Computed values

Compound	Symmetry	Method	Result
Al2 Ca1 O4	P21/m	r2SCAN	unit cell volume 144.6 Å³; number of atoms in the cell 14; volume per atom 10.33 Å³
Zn2PN3	Cmc21	LDA	conventional cell volume 241.9 Å³; number of formula units Z 4
Bi1 In2 Mg2	P-1	r2SCAN+rVV10	cell volume V (5 atoms) 124.5 Å³; volume per atom 24.89 Å³
Al4 Cd1 Sb4 Te1	R3m	PET-OMAD-S (machine-learned potential)	unit cell volume (hexagonal axes, 30 atoms) 900.6 Å³; volume per atom 30.02 Å³